Computed values

1. Li4Fe4CoAs5 (P4/n): r2SCAN meta-GGA (remark: the magnetic order is undecided) net moment 0.0 μB per atom
2. strontium cadmium iridium oxide (Sr3CdIrO6) (#167), at 300 K: r2SCAN meta-GGA frequency below which heat is carried in 100 nm grains (50%) 69 cm-1, frequency below which heat is carried in 100 nm grains (90%) 197 cm-1
3. intermetallic Sc6Pd7Al16 (#225): r2SCAN meta-GGA energy of formation -0.8 eV per atom
4. CrPd6Ag (P4/mmm): r2SCAN with spin–orbit coupling magnetic anisotropy constant -0.48 MJ/m³, magnetic anisotropy energy -0.36 meV per magnetic atom
5. TbMn6Ge6 (P6/mmm): r2SCAN meta-GGA field gradient Vzz (Mn) -4.14 ×10²¹ V/m², field gradient's asymmetry (Mn) 0.73, quadrupole coupling size (Mn) 33.1 MHz, highest NQR line (Mn) 9.15 MHz
6. Sn4SbAsSe2 (#10), Sb-121 Mossbauer data: r2SCAN+rVV10 isomer shift against InSb (Sb) -0.31 mm/s, quadrupole coupling (Sb) 1.76 mm/s, field gradient Vzz (Sb) -4.02 ×10²¹ V/m², field gradient's asymmetry (Sb) 0.84
7. Be2Mo2BN5 (#160): r2SCAN meta-GGA shear modulus 215 GPa, Young's modulus 523 GPa
8. LuCu2 (Imma): r2SCAN meta-GGA permittivity at 633 nm (ε1) -16, permittivity at 633 nm (ε2) 14
9. NaAlTeS (#15): HSE06 hybrid DFT theoretical band gap 3.0 eV
10. magnesium zinc tin oxide (Mg2ZnSnO4) (#12): HSE06+BSE binding energy of the lowest direct exciton 0.475 eV, energy of the lowest bright exciton 1.321 eV, onset of strong absorption (10 per μm) 1.190 eV
11. YScAu4Zn2 (R-3m): r2SCAN meta-GGA resistivity times mean free path along worst axis 15.8 ×10⁻¹⁶ Ω m²
12. YMnCrO6 (P-31c): r2SCAN+U hole mass (in the ab plane) 12 m_e, hole mass (along c) 2.3 m_e